First-principles data

Task: estimate the r²SCAN+rVV10 result for RbSnSb (R3m).
Answer: energy separation ΔE to the next valence band 0.46 eV